First-principles data

rhombohedral Tl4TmBi3S8 in No. 166; r2SCAN+rVV10; density-of-states mass of conduction electrons 0.20 mₑ; conduction band effective density of states Nc at 300 K 2.2e+18 per cm³; energy separation to the next conduction band 0.27 eV; hole effective mass mh* 0.37 mₑ; hole density-of-states effective mass 0.34 mₑ; effective density of states in the valence band at 300 K 4.9e+18 per cm³
RbKZnSn in P21/m, +3.6% biaxial strain in the (001) plane, other dimensions held; PBEsol; frequency of the lowest Γ-point optical mode (negative values denote imaginary frequencies) 37.90 cm⁻¹
MnPd9Al2 in P4/mmm; r2SCAN; magnetic moment at the Mn site 4.13 Bohr magnetons
orthorhombic calcium thioaluminate in No. 70; r2SCAN; n(Al 3p) per atom summed over filled states 1.6; n(S 3p) per atom summed over filled states 4.9; centre of gravity of the occupied S 3p states with respect to the top of the valence band -1.88 eV
tetragonal BaSc2Bi2S in No. 123; r2SCAN+rVV10; bare Drude plasma energy 2.90 eV; smallest principal Drude plasma energy ħω_p 2.38 eV; ħω of the lowest plasmon 10.39 eV; solar absorptance of an opaque sample 56 %; visible light transmission (VLT) through a 10 nm film 29 %; spectral extent of optical hyperbolicity 0.00 eV
monoclinic La2GeS5 in No. 14; r2SCAN+rVV10; mean Bader charge on lanthanum atoms 1.97 e; mean Bader charge on germanium atoms 1.44 e; mean Bader charge on sulfur atoms -1.07 e
cubic BaCd in No. 221; r2SCAN+rVV10; E_form -0.3 eV per atom
amorphous Si65N35 at 2.564 g/cm³; r2SCAN+rVV10 (remark: a learned potential made the glass; this method failed its lab check; its conductivities tend to be low); Allen–Feldman thermal conductivity κAF at T = 600 K 1.04 W m-1 K-1
a-SnO2-Sb2O5 (molar ratio 98:2); r2SCAN+rVV10 (remark: a learned potential made the glass); electronic dielectric constant 4.40; static relative permittivity 16.7
monoclinic SrBi(BO3)2 in No. 15; HSE06; calculated band-gap energy 0.0 eV
tetragonal ScHfRuCu in No. 99; r2SCAN; plasma energy ħω_p 4.98 eV; vF,rms 5.42 ×10⁵ m/s; ρλ 11.0 ×10⁻¹⁶ Ω m²; smallest principal plasma frequency 4.63 eV; maximum plasma frequency 5.61 eV; ρ × λ (best axis) 9.08 ×10⁻¹⁶ Ω m²
hexagonal ZnWN2 in No. 194; HSE06+SOC; thermoelectric power of the undoped crystal parallel to the a axis at 600 K -57 μV/K; thermoelectric power of the undoped crystal parallel to the a axis at 900 K -46 μV/K; intrinsic c-axis thermopower at 600 K -334 μV/K
trigonal MgZnNiF6 in No. 163, temperature: 300 K; r2SCAN+U; κL along a 6.8 W m-1 K-1; lattice thermal conductivity along the b axis 6.8 W m-1 K-1; κL along c 6.2 W m-1 K-1
monoclinic HfO2 in P21/c, La on Hf's site next to Sn on Hf's site; r2SCAN; E(0/−) - E_VBM 0.38 eV; E(−/3−) - E_VBM 3.98 eV
orthorhombic Zr5TiZn6 in No. 65; r2SCAN; ρλ product along the least favorable axis 65.3 ×10⁻¹⁶ Ω m²
Ga4As3P in P-43m, (210) surface, ending in half a plane of As over 2 Ga, from the bulk band edges; r2SCAN; surface electron affinity 3.9 eV
ScHgZnAl in F-43m, on the lattice of ScAgZnAl; PBEsol+SOC; frequency of the lowest Γ-point optical mode (negative values denote imaginary frequencies) 123.6 cm⁻¹
HfTi3Sb2As2 in P3m1; r2SCAN; bare Drude plasma energy 2.20 eV; smallest principal Drude plasma energy ħω_p 1.88 eV; ħω of the lowest plasmon 19.01 eV; solar absorptance of an opaque sample 48 %; visible light transmission (VLT) through a 10 nm film 27 %; spectral extent of optical hyperbolicity 0.00 eV
cubic NaEuFeH6 in No. 216; r2SCAN; convex hull distance ΔE_hull 3 meV per atom; atomization energy per atom 2.81 eV per atom; mass per unit volume 4.40 g cm⁻³
monolayer WS2 on PdTe2; r2SCAN+rVV10; unrelaxed separation energy per unit area 0.280 J m⁻²; interface distance d 3.469 Å; work function Φ of the contact 4.794 eV; sheet-induced vacuum level shift 0.003 eV
RhSi deposited on N-terminated diamond(100); r2SCAN; energy per unit interface area 3.48 J m⁻²
Ti2GeSi in Pmma; HSE12+SOC; electronic density of states near the Fermi level (within about 0.2 eV) 0.204 states/eV per atom
orthorhombic Zn5Al3 (010) in No. 65, outermost layer a half-occupied layer of Zn2Al2, subsurface Zn3Al; r2SCAN; E_vac − EF 4.4 eV
tetragonal Sr6FeTi3O14 in No. 99; r2SCAN+U; mean Bader charge on strontium atoms 1.61 e; mean Bader charge on iron atoms 1.95 e; mean Bader charge on titanium atoms 2.37 e; mean Bader charge on oxygen atoms -1.33 e
alpha-CeIr2Si2; r2SCAN; n(Ce 5d) per atom summed over filled states 2.4; mean energy of the filled cerium 5d states measured from the Fermi level -3.27 eV; n(Ce 4f) per atom summed over filled states 1.1; mean energy of the filled cerium 4f states measured from the Fermi level -0.66 eV; n(Ir 5d) per atom summed over filled states 8.0; mean energy of the filled iridium 5d states measured from the Fermi level -3.86 eV
hexagonal tungsten mononitride in No. 187, dilute Ru solute; r2SCAN (remark: it replaces W); E_sol at the solubility limit 0.30 eV; change in volume on solute incorporation 1.0 Å³ per solute atom
triclinic C14H26NiO6 in No. 2; r2SCAN+rVV10; E_form -0.4 eV per atom
orthorhombic Ta2Nb3O12 in No. 60; r2SCAN; n(Ta 5d) per atom summed over filled states 2.3; mean energy of the filled tantalum 5d states measured from the Fermi level -7.24 eV; n(Nb 4d) per atom summed over filled states 2.6; mean energy of the filled niobium 4d states measured from the Fermi level -6.97 eV; n(O 2p) per atom summed over filled states 4.8; mean energy of the filled oxygen 2p states measured from the Fermi level -6.05 eV
TiAl2 deposited on InAs(100); r2SCAN; energy per unit interface area 0.85 J m⁻²
orthorhombic B2SO6 in No. 72; r2SCAN; valence-band separation Ev1 − Ev2 0.26 eV
β-K2SO4-type barium orthosilicate, Sc_Ba (20-fold site), 1-in-8 replacement; PBEsol (remark: doubtful: two programs disagree under PBEsol); max. atomic spin moment ms 0.462 Bohr magnetons
Ba3In2As3P in C2, at 4 GPa; PBEsol (remark: without LO-TO splitting); ω_max(Γ) 323 cm⁻¹